DFT results

intermetallic Fr4BeBi2 (space group R-3m); r2SCAN+rVV10; E_form: -0.38 eV atom⁻¹
AgNbTeO6 (space group P-31c); r2SCAN + SOC (remark: The undoped crystal's own electrons and holes change the coefficient by 10 μV/K or more up to 10¹⁸ per cm³ at 600 K and up to 10¹⁹ at 900 K, and the second set's often at heavier doping and lower temperature too. Those values, of which some even have their sign reversed, hang on the gap, and on giving electrons and holes the same relaxation time. r2SCAN usually makes a gap too narrow. HSE06 gives these bands a gap of 1.99 eV); a-axis electrical conductivity per relaxation time σ/τ of the undoped material at 600 K: 0.0046 ×10¹⁸ per Ω m s; a-axis electrical conductivity per relaxation time σ/τ of the undoped material at 900 K: 0.13 ×10¹⁸ per Ω m s; σ_c/τ (undoped, 600 K): 0.0011 ×10¹⁸ per Ω m s; σ_c/τ (undoped, 900 K): 0.024 ×10¹⁸ per Ω m s